With r²SCAN, we obtain for orthorhombic IrScZr in No. 62 a shear modulus of 35.1 GPa, a Young's modulus of 96.0 GPa, a Poisson ratio of 0.37, a density of 8.93 g/cm³, a hydrostatic bulk modulus of 119 GPa and a universal anisotropy index of 0.14.

With r²SCAN, we obtain for tetragonal O7Se2Tb2 in No. 138 a shear modulus of 51.7 GPa, a Young's modulus of 135 GPa, a Poisson ratio of 0.30, a density of 6.66 g/cm³, a hydrostatic bulk modulus of 115 GPa and a universal anisotropy index of 0.36.

Calculations on tetragonal CaInP in No. 129 with r2SCAN+rVV10 yield a shear modulus of 29.2 GPa, a Young's modulus of 72.4 GPa, a Poisson ratio of 0.24, a density of 4.05 g/cm³, a hydrostatic bulk modulus of 46.5 GPa and a universal anisotropy index of 0.43.

With r2SCAN+rVV10, we obtain for BeIn2GeN4 in I-4 a shear modulus of 90 GPa and a Young's modulus of 229 GPa.

With r2SCAN+rVV10, we obtain for cubic caesium potassium antimonide a shear modulus of 11 GPa and a Young's modulus of 27 GPa.

With r²SCAN, we obtain for orthorhombic Gd5Lu3O12 in No. 24 a shear modulus of 63.4 GPa, a Young's modulus of 166 GPa, a Poisson ratio of 0.31, a density of 8.30 g/cm³, a hydrostatic bulk modulus of 148 GPa and a universal anisotropy index of 0.09.

With r²SCAN, we obtain for tetragonal AuGaPt2 in No. 123 a shear modulus of 70.2 GPa, a Young's modulus of 189 GPa, a Poisson ratio of 0.35, a density of 17.6 g/cm³, a hydrostatic bulk modulus of 207 GPa and a universal anisotropy index of 0.20.

With r²SCAN, we obtain for rhombohedral MnPdS2 in No. 166 a shear modulus of 29.0 GPa, a Young's modulus of 76.5 GPa, a Poisson ratio of 0.32, a density of 5.29 g/cm³, a hydrostatic bulk modulus of 58.9 GPa and a universal anisotropy index of 3.7.

With r2SCAN+U, we obtain for monoclinic CuMnO6Sr3 in No. 15 a shear modulus of 63.8 GPa, a Young's modulus of 161 GPa, a Poisson ratio of 0.26, a density of 5.46 g/cm³, a hydrostatic bulk modulus of 111 GPa and a universal anisotropy index of 0.28.

Calculations on Y8Ni2S in C2/m with r²SCAN yield a shear modulus of 26.6 GPa, a Young's modulus of 68.2 GPa, a Poisson ratio of 0.28, a density of 4.81 g/cm³, a hydrostatic bulk modulus of 51.2 GPa and a universal anisotropy index of 0.49.

Calculations on orthorhombic CsO4PPb in No. 62 with r²SCAN yield a shear modulus of 12.5 GPa, a Young's modulus of 32.7 GPa, a Poisson ratio of 0.31, a density of 5.63 g/cm³, a hydrostatic bulk modulus of 23.9 GPa and a universal anisotropy index of 1.9.

With r2SCAN+rVV10, we obtain for Ba2Ca2Sb2O in I4/mmm a shear modulus of 29.5 GPa, a Young's modulus of 72.7 GPa, a Poisson ratio of 0.23, a density of 4.86 g/cm³, a hydrostatic bulk modulus of 45.0 GPa and a universal anisotropy index of 0.68.